Hg3ZnS4 (P-43m) was studied in Stillinger-Weber (force field), where its volume of the conventional unit cell equals 190.1 Å³ and its number of formula units Z equals 1.

Within DFT-HSE06, Cu2 Ge1 Ra1 S4 (P3<sub>1</sub>21) is found to have a unit-cell volume of 541.9 Å³ and a number of formula units Z of 3.

Ru1 Si3 Sr1 (I4mm) was studied in DFT-r2SCAN, where its volume of the unit cell equals 181.5 Å³ and its number of formula units Z equals 2.

palladium diarsenide (Pa-3) was studied in DFT-r2SCAN, where its cell volume equals 219.1 Å³, its number of atoms in the cell equals 12 and its volume per atom equals 18.26 Å³.

C1 Ru2 Sn1 Y2 (Immm) was studied in DFT-r2SCAN, where its volume of the unit cell equals 242.6 Å³ and its number of formula units Z equals 2.

K1 Sb1 Zn1 (P6<sub>3</sub>/mmc) was studied in DFT-r2SCAN, where its unit cell volume equals 186.8 Å³ and its number of formula units Z equals 2.

Al2 Ni3 Pd1 Zr2 (P3m1) was studied in EAM (force field), where its volume of the unit cell equals 129.6 Å³, its number of atoms in the cell equals 8 and its volume per atom equals 16.20 Å³.

Within DFT-r2SCAN, C3 Si2 Sn3 (Fmm2) (remark: doubtful: it relaxed to a cell whose proportions differ from the given one's by over 8%) is found to have a volume of the conventional unit cell of 564.7 Å³ and a number of formula units Z of 4.

Within DFT-r2SCAN, N4 Ti1 Zr3 (R-3m) is found to have a unit cell volume (hexagonal axes) of 274.3 Å³ and a number of formula units Z of 3.

Within r2SCAN+rVV10, Ag2 Si1 Sn1 Te4 (Fmm2) is found to have a conventional cell volume of 995.5 Å³ and a number of formula units Z of 4.

Within r2SCAN+rVV10, Ag3 Cs1 La2 Te5 (Cmcm) is found to have a conventional cell volume of 1442 Å³ and a number of formula units Z of 4.

plumbous bromide (R-3m) was studied in rev-vdW-DF2, where its conventional cell volume (hexagonal axes, Z = 3) equals 322.5 Å³.

Within DFT-r2SCAN, Ni1 Sc4 Zn1 (F-43m) is found to have a unit cell volume (96 atoms) of 1884 Å³ and a volume per atom of 19.63 Å³.

Within r2SCAN+rVV10, Ge4 La3 Pd4 (Immm) is found to have a unit cell volume (22 atoms) of 464.4 Å³.

9R-barium ruthenium trioxide (R-3m) was studied in DFT-r2SCAN, where its unit cell volume (hexagonal axes, Z = 9) equals 618.6 Å³ and its volume per atom equals 13.75 Å³.

Within rigid-ion Morse (force field), Mn1 Ni1 O6 Ti2 (R3) is found to have a volume of the unit cell (hexagonal axes) of 323.7 Å³, a number of atoms in the cell of 30 and a volume per atom of 10.79 Å³.